Computed values

According to r2SCAN+U, Ba2MnZrO6 [Fm-3m] has a splitting between the top valence band and the next same-spin band of 0.00 eV.

According to r2SCAN+U, Sr3LaMn2Ti2O12 [R-3m, #166] has a splitting between the top valence band and the next same-spin band of 0.98 eV.

According to r2SCAN+U, BaGdCuFeO5 [P4mm, #99] has a splitting between the top valence band and the next same-spin band of 0.62 eV.

According to r2SCAN+rVV10, Rb2BeMnS4 [Fddd, #70] has a splitting between the top valence band and the next same-spin band of 0.00 eV.

According to r2SCAN+rVV10, Tl2MnGeSe4 [I-42m, #121] has a splitting between the top valence band and the next same-spin band of 0.11 eV.

At the r2SCAN+U level, Cs2KU2O7 [Cmcm, #63] shows a splitting between the top valence band and the next same-spin band of 0.00 eV and an energy separation between the spin-up and spin-down valence-band maxima of 0.84 eV.

At the r2SCAN+rVV10 level, K3Ce2ZrSe6 [C2/m, #12] shows a splitting between the top valence band and the next same-spin band of 0.27 eV.

According to r²SCAN, Li4YOsO6 [C2] has a splitting between the top valence band and the next same-spin band of 0.01 eV.

According to r2SCAN+U+rVV10, Mo3SeCl7 [P3m1, #156] has a splitting between the top valence band and the next same-spin band of 0.35 eV.

According to r2SCAN+rVV10, C22H22MnN8O6S2 [P-1, #2] has a splitting between the top valence band and the next same-spin band of 0.82 eV and an energy separation between the spin-up and spin-down valence-band maxima of 1.81 eV.

At the r²SCAN level, Ag3Mg2RuO6 [C2/m] shows a splitting between the top valence band and the next same-spin band of 0.11 eV.

At the r2SCAN+U level, Ag2CuCoO4 [P2/m, #10] shows a splitting between the top valence band and the next same-spin band of 0.16 eV.

At the r2SCAN+U level, AmTiSiO5 [Cc, #9] shows a splitting between the top valence band and the next same-spin band of 0.18 eV.

At the r2SCAN+rVV10 level, Na2Pb3PuSe6 [C2/m, #12] shows a splitting between the top valence band and the next same-spin band of 0.11 eV.

According to r2SCAN+U, Ba2UMoO6 [Fm-3m, #225] has a splitting between the top valence band and the next same-spin band of 0.46 eV.

At the r2SCAN+U level, ZnFeO(PO4) [Cc] shows a splitting between the top valence band and the next same-spin band of 0.00 eV.